Computed values

With OFR2, we obtain for Ra2HgAs2 (space group P4/mbm) a density of states within about 0.4 eV of the Fermi level of 0.471 states/eV per atom.
Calculations on neutral antisite platinum on the zinc sublattice in Pd3 Pt3 Zn1 (space group P63/m) (periodic cell with 28 atoms) with HISS yield a density of states within about 0.4 eV of the Fermi level of 0.823 states/eV per atom.
Calculations on Hf1 Nb1 O8 Ti2 (space group Immm) with HSE06 yield a density of states within about 0.4 eV of the Fermi level of 0.098 states/eV per atom, a spin polarisation near the Fermi level of 94.32 % and a largest spin moment on one atom of 0.353 μB.
With r2SCAN, we obtain for Co2AgAl2 (space group C2/m) a density of states within about 0.4 eV of the Fermi level of 0.440 states/eV per atom, a spin polarisation near the Fermi level of -31.18 % and a largest spin moment on one atom of 1.849 μB.